Computed values

[r2SCAN+rVV10] Fe5PtPd3Ni intermetallic (P4mm, no. 99), (110) face, 7.5 Å film: mean density of states in a window of roughly ±0.2 eV centred on EF = 0.693 states/eV per atom, spin polarization around the Fermi energy = -65.63 %, largest on-site spin moment = 3.420 μ_B
[DFT (PBEsol)] VP (Cmcm): mean density of states in a window of roughly ±0.2 eV centred on EF = 0.650 states/eV per atom, average vF = 2.902 10⁵ m/s
[DFT (r2SCAN)] B1 cadmium(II) selenide, at 1 GPa (remark: doubtful: the average over energy may be far from the value at the Fermi level itself, and can even change the other way): mean density of states in a window of roughly ±0.2 eV centred on EF = 0.171 states/eV per atom, average vF = 3.178 10⁵ m/s
[hybrid DFT (HSE06)] SeTeTi (C2/m, no. 12): mean density of states in a window of roughly ±0.2 eV centred on EF = 0.167 states/eV per atom
[PBEsol+SOC] Hf3NbAl2 intermetallic (P-3m1, no. 164): mean density of states in a window of roughly ±0.2 eV centred on EF = 0.877 states/eV per atom
[DFT (PBEsol)] W3Mo (Cmcm): mean density of states in a window of roughly ±0.2 eV centred on EF = 0.472 states/eV per atom
[DFT (r2SCAN)] Fe5NiAl6 intermetallic (Cmmm, no. 65), (010) face, 12.1 Å film: mean density of states in a window of roughly ±0.2 eV centred on EF = 0.557 states/eV per atom, spin polarization around the Fermi energy = -12.45 %, largest on-site spin moment = 2.479 μ_B
[WC] Mg3Pd4Al intermetallic (I4/mmm, no. 139): mean density of states in a window of roughly ±0.2 eV centred on EF = 0.394 states/eV per atom
[TM] TaVCo2Sb2 (tantalum vanadium cobalt antimonide) (P-4m2, no. 115): mean density of states in a window of roughly ±0.2 eV centred on EF = 0.691 states/eV per atom, spin polarization around the Fermi energy = 89.26 %, largest on-site spin moment = 1.717 μ_B
[DFT (r2SCAN)] AsLa2Pd2Si (P-6m2, no. 187), at 2 GPa: mean density of states in a window of roughly ±0.2 eV centred on EF = 0.509 states/eV per atom
[DFT (PBEsol)] Rh3PtCu4 intermetallic (P2/m, no. 10), at 8 GPa: mean density of states in a window of roughly ±0.2 eV centred on EF = 0.848 states/eV per atom
[hybrid DFT (HSE06)] Ni2AgSn2 (P3m1): mean density of states in a window of roughly ±0.2 eV centred on EF = 0.273 states/eV per atom
[r2SCAN+SOC] diindium sulfide (R-3m, no. 166): mean density of states in a window of roughly ±0.2 eV centred on EF = 0.304 states/eV per atom
[WC] MnPt7 intermetallic (Cmmm, no. 65): mean density of states in a window of roughly ±0.2 eV centred on EF = 1.230 states/eV per atom, spin polarization around the Fermi energy = 22.60 %, largest on-site spin moment = 3.506 μ_B
[AM05] B2 CuPd: mean density of states in a window of roughly ±0.2 eV centred on EF = 1.039 states/eV per atom, average vF = 2.916 10⁵ m/s, Drude ħω_p (rms average over x, y and z) = 5.904 eV, direction-averaged ρλ = 8.867 10⁻¹⁶ Ω m²
[TM] TiPdIn intermetallic, (10-10) slab, about 8 Å thick (remark: doubtful: the average over energy may be far from the value at the Fermi level itself, and can even change the other way): mean density of states in a window of roughly ±0.2 eV centred on EF = 1.188 states/eV per atom
[DFT (PBEsol)] PtRhCo8 intermetallic (P4/m, no. 83), +1% biaxial strain in the (001) plane: mean density of states in a window of roughly ±0.2 eV centred on EF = 1.199 states/eV per atom, spin polarization around the Fermi energy = -63.43 %, largest on-site spin moment = 1.699 μ_B, mean biaxial stress (tension positive) = 2.532 GPa
[DFT (r2SCAN)] HfRh5 intermetallic (Cmmm, no. 65): mean density of states in a window of roughly ±0.2 eV centred on EF = 1.062 states/eV per atom
[DFT (PBEsol)] LaNiRuGe2 (lanthanum nickel ruthenium germanide) (I-4m2, no. 119): mean density of states in a window of roughly ±0.2 eV centred on EF = 0.571 states/eV per atom, Hill shear modulus = 66.40 GPa, Hill-averaged Young's modulus = 169.3 GPa, elastic stiffness constant C11 = 204.5 GPa, elastic stiffness constant C12 = 93.19 GPa, elastic stiffness constant C13 = 95.47 GPa
[DFT (PBEsol)] Co5Ni3Pt2 intermetallic (Amm2, no. 38): mean density of states in a window of roughly ±0.2 eV centred on EF = 1.009 states/eV per atom, spin polarization around the Fermi energy = -68.47 %, largest on-site spin moment = 1.815 μ_B
[DFT (r2SCAN)] CoPt3Ni2 (C2/m): mean density of states in a window of roughly ±0.2 eV centred on EF = 0.918 states/eV per atom, spin polarization around the Fermi energy = -63.41 %, largest on-site spin moment = 2.095 μ_B
[DFT (r2SCAN)] Ru3Co2Rh3 (Pmm2), at 5 GPa: mean density of states in a window of roughly ±0.2 eV centred on EF = 1.030 states/eV per atom, spin polarization around the Fermi energy = 4.64 %, largest on-site spin moment = 1.829 μ_B
[DFT (r2SCAN)] MoP2 (Cmc21): mean density of states in a window of roughly ±0.2 eV centred on EF = 0.158 states/eV per atom
[r2SCAN-L] ClSV (C2/m, no. 12), -2.4% uniaxial strain along [010], other dimensions held (remark: doubtful: the average over energy may be far from the value at the Fermi level itself, and can even change the other way): mean density of states in a window of roughly ±0.2 eV centred on EF = 0.682 states/eV per atom